Computed values

- 2H-AgNiO2 (space group P63/mmc), (0001) surface, ending in half a plane of Ag over O: r2SCAN meta-GGA work function 3.8 eV
- cubic GaV<sub>4</sub>S<sub>8</sub>, (111) face, V termination above 3 S: r2SCAN meta-GGA work function 4.2 eV
- Ti<sub>5</sub>ZnSb<sub>2</sub> (space group I4/mcm), (101) face, 4.6-Å-thick slab: DFT-LDA work function 3.7 eV
- LaCo<sub>4</sub>B<sub>4</sub> (space group P4<sub>2</sub>/n), (100) face, La termination above Co: r2SCAN meta-GGA work function 2.1 eV
- TaNbC (space group C2/m), (100) surface, ending in TaNb over 2 C: r2SCAN meta-GGA work function 4.8 eV
- SnGe<sub>3</sub> (space group P2/m), (100) face, H-passivated thin film, t = 20.5 Å: DFT (PBEsol) (remark: doubtful: a label or description may not fit the structure that was computed) work function 4.4 eV
- ScCoGe (space group Pnma), (100) face, Sc termination above Co: r2SCAN meta-GGA work function 2.8 eV
- Nb4InTe4Se4 (space group F-43m), (001) surface, 11.0 Å film: r²SCAN+D3(BJ)-ATM work function 5.0 eV
- Ir<sub>8</sub>Rh, thin (100)-oriented layer, approximately 8 Å thick, {110} in cubic notation, with cobalt replacing the outermost iridium: LDA+SOC work function 4.8 eV
- Zr<sub>4</sub>N<sub>3</sub> (space group I4/mmm), (001) face, Zr<sub>2</sub>N termination above Zr: r2SCAN meta-GGA work function 3.1 eV
- MgY<sub>2</sub>Cu<sub>2</sub> (space group P4/mbm), (100) face, 3.8-Å-thick slab: SCAN+rVV10 work function 3.1 eV
- TiNb2C2 (space group C2/c), (10-1) surface: r2SCAN meta-GGA work function 3.8 eV
- CaZrRuO<sub>6</sub> (space group P-31c), (0001) face, a half layer of Ca termination above 3 O: r2SCAN meta-GGA work function 6.6 eV
- MnCoB3 (space group Cmcm), (001) surface, ending in MnCoB3 over MnCoB3: r2SCAN meta-GGA work function 5.2 eV
- LaCoAl<sub>4</sub> (space group Pmma), (100) face, a half layer of Al termination above Al and LaCoAl: r2SCAN meta-GGA work function 4.2 eV
- YTa<sub>2</sub>O<sub>6</sub> (space group Pmc2<sub>1</sub>), (210) face: r2SCAN meta-GGA work function 2.7 eV